DFT results

| Compound | Space group | Theory | Lowest optical phonon at Γ (negative if imaginary) by r2SCAN [cm⁻¹] | Highest phonon at Γ without the LO shift by r2SCAN [cm⁻¹] | Lowest phonon among the waves that double the cell (negative if imaginary) by r2SCAN [cm⁻¹] | Most imaginary phonon (negative, or 0 if there is none) by r2SCAN [cm⁻¹] | Top of the phonon spectrum by r2SCAN [cm⁻¹] |
|---|---|---|---|---|---|---|---|
| Th5N4H8 | R-3m | r²SCAN, harmonic | -809 | 1229 | -808 | -809 | 1229 |